Computed values

Task: estimate the r²SCAN+rVV10 result for monoclinic RbTa₂Se₄ (space group C2/m).
Answer: (ρλ)_max (worst transport axis) 268 ×10⁻¹⁶ Ω m²